Calculated properties

At the DFT (r2SCAN) level, Au₁₀Zn₆Ga in P-31m, trigonal shows a reflectance at 450 nm of 69 %, a reflectance at 550 nm of 74 %, a reflectance at 633 nm of 75 % and a reflectance at 650 nm of 76 %.